{"compound": "La2IrAu", "space_group": "P21/m", "method": "r2SCAN", "density [g cm⁻³]": 10.62, "formation energy ΔEcp relative to the most competing phases [meV per atom]": 21, "crystal binding energy relative to isolated atoms [eV/atom]": 5.48, "DOS at EF [per eV per atom]": 0.69}
{"compound": "Ag3CuTi2", "space_group": "P-6m2, #187", "system": "(11-20) plane strained biaxially by +0.75%", "method": "SevenNet-l3i5 (machine-learned potential)", "lowest Γ-point phonon frequency excluding acoustic modes (imaginary reported as negative) [cm⁻¹]": -45.44}
{"compound": "Cu12Ca3LiO16", "space_group": "Fm-3, #202", "method": "HSE06", "formation enthalpy [eV/atom]": -1.1}
{"compound": "GdNa3I2Br4", "space_group": "C2, #5", "method": "r2SCAN+U ΔSCF, scaled to measurement", "predicted lowest Ce³⁺ 4f → 5d excitation energy [eV]": 3.39}
{"compound": "PuMgBr4", "space_group": "P2/m, #10", "method": "r2SCAN+rVV10", "energy above the convex hull [meV per atom]": 53, "crystal binding energy relative to isolated atoms [eV/atom]": 3.63, "density [g cm⁻³]": 5.48, "ΔHf (incl. SOC) [eV/atom]": -1.666}
{"compound": "diamond cubic Si", "space_group": "Fd-3m, #227", "system": "C substitutional, in the growth limit that most favours this defect", "method": "r2SCAN with HSE06 band edges", "formation energy ΔEf with the Fermi level at the center of the bandgap [eV]": 2.21}
{"compound": "ZnO", "space_group": "P63mc", "system": "Ar migration by the interstitial mechanism, wurtzite, charge 0", "method": "r2SCAN", "migration barrier in the (0 0 1) plane [eV]": 0.69, "upper bound on the 3D migration barrier [eV]": 0.89}
{"compound": "SnZr2Cr2O12", "space_group": "Pbcn, #60", "method": "r2SCAN", "cell volume per atom [Å^3/atom]": 17}
{"compound": "C12H10Cl2N2Zn", "space_group": "P-1", "method": "r2SCAN+rVV10", "⟨q_Bader⟩(N) [e]": -1.36, "⟨q_Bader⟩(H) [e]": 0.09, "⟨q_Bader⟩(Zn) [e]": 1.20, "⟨q_Bader⟩(C) [e]": 0.17, "⟨q_Bader⟩(Cl) [e]": -0.69}
{"compound": "AgIrLa2", "space_group": "P4/mmm, #123", "method": "HISS+SOC", "cell volume per atom [Å^3/atom]": 25}
{"compound": "MgOF", "space_group": "C2/m", "method": "PBEsol+D3", "cell volume per atom [Å^3/atom]": 10}
{"compound": "inverse Heusler InNiMn2", "method": "r2SCAN", "site-projected magnetic moment of Ni [μB]": 0.08}
{"compound": "MgPbF6", "space_group": "R-3, #148", "method": "r2SCAN", "calculated min. direct gap [eV]": 4.07, "calculated band-gap energy (incl. SOC) [eV]": 4.07}
{"compound": "InO2F4", "space_group": "C2/m, #12", "method": "r2SCAN+rVV10", "absolute value of the nuclear quadrupole coupling constant of oxygen [MHz]": 9.51, "O NQR frequency ν_NQR (highest line) [MHz]": 2.85, "main component Vzz of the EFG tensor at F [×10²¹ V/m²]": -8.50, "asymmetry parameter of the electric field gradient at F": 0.20}
{"compound": "NiCo2IrSe8", "space_group": "P2/m", "method": "r2SCAN + SOC", "magnetization due to electron spin [T]": 0.06}
{"compound": "InRhIrTi", "space_group": "I-4m2, #119", "system": "(001) plane strained biaxially by -1%", "method": "LDA", "cell volume per atom [Å^3/atom]": 15}
{"compound": "Co2N", "space_group": "Pnnm, #58", "system": "+2.4% biaxial (001) strain at constant perpendicular cell length", "method": "r2SCAN", "lowest Γ-point phonon frequency excluding acoustic modes (imaginary reported as negative) [cm⁻¹]": 102.3}
{"compound": "Ag2Cu15La2", "space_group": "R-3m, #166", "method": "r2SCAN", "Im ε_inter at ħω = 0.5 eV": 147, "Im ε_inter at ħω = 0.75 eV": 87, "Im ε_inter at ħω = 1 eV": 55, "Im ε_inter at ħω = 1.25 eV": 33, "Im ε_inter at ħω = 1.5 eV": 18, "Im ε_inter at ħω = 2 eV": 11}
{"compound": "layered LiNbO2(0001) on hexagonal WSe2(0001)", "method": "r2SCAN+rVV10 with HSE06 band edges", "valence band offset (LiNbO2 relative to WSe2) [eV]": 1.06, "conduction band offset (LiNbO2 relative to WSe2) [eV]": 2.00}
{"compound": "ScHf4NbSi4", "space_group": "Pm", "system": "(11-1) surface", "method": "r2SCAN", "E_surf [J/m²]": 2.2}
{"compound": "Ba4Zr3TiO12", "space_group": "I4mm", "method": "GW (G0W0 from r2SCAN)", "Z(VBM)": 0.75, "Z factor at the conduction band edge": 0.77, "calculated band-gap energy (incl. SOC) [eV]": 4.52}
{"compound": "film of α-Al(111) on fcc Cu(111), lattice match 3", "method": "r2SCAN+rVV10", "work of interfacial separation [J/m²]": 2.98, "shortest nearest-neighbour distance across the interface [Å]": 2.36, "Φ(Al) − Φ(Cu) [eV]": -0.817}
{"compound": "In5Ga3P8", "space_group": "P1", "system": "Pb substituting for In (site 1 of 5), 1 in 10", "method": "r2SCAN", "a [Å]": 4.063, "lattice parameter b [Å]": 7.043, "unit-cell edge length c [Å]": 14.19, "average of the 4 shortest interatomic distances from the doping site [Å]": 2.689, "relative change in volume per atom [%]": 1.496}
{"compound": "PdBi2CaO6 (10-14) surface", "space_group": "R3, #146", "system": "terminated by O over 2 O, from the bulk band edges", "method": "r2SCAN", "valence band maximum below the vacuum level [eV]": 4.4}
{"compound": "VYOSe2", "space_group": "C2/m, #12", "system": "temp. 600 K", "method": "r2SCAN", "50% quantile of the κL-weighted phonon frequency distribution [cm⁻¹]": 59, "90% quantile of the κL-weighted phonon frequency distribution [cm⁻¹]": 158}
{"compound": "Y(SeO3)F", "space_group": "P21/m", "method": "r2SCAN + SOC", "valence-band spin splitting [meV]": 0.00, "linear-in-k valence-band spin-splitting parameter [eV Å]": 0.00, "CB spin splitting [meV]": 0.00, "conduction-band spin-splitting coefficient α [eV Å]": 0.00}
{"compound": "NiKFr2F6", "space_group": "I4/mmm, #139", "method": "HSE06", "remark": "doubtful", "calculated max. energy gap near EF [eV]": 2.934}
{"compound": "Sr2MgPaS5", "space_group": "Cmc21", "method": "r2SCAN shifted to the HSE06 gap", "refractive index along the a axis at 589 nm": 2.33, "nb(589 nm)": 2.31, "index of refraction for c-polarized light (589 nm)": 2.23}
{"compound": "Hf12TiN7", "space_group": "R-3", "method": "r2SCAN", "DOS at the Fermi level [per eV per atom]": 0.56}
{"compound": "Bi2Sb", "space_group": "Imma", "method": "r2SCAN+rVV10", "total magnetic moment per atom [μB/atom]": 0.0}
{"compound": "Cu4YCa", "space_group": "Imm2, #44", "method": "r2SCAN", "ρλ product along the least favorable axis [×10⁻¹⁶ Ω m²]": 16.9}
{"compound": "MoNi3Zn2", "space_group": "P4/mmm", "method": "AM05", "mean density of states in a window of roughly ±0.2 eV centred on EF [states/eV per atom]": 0.550}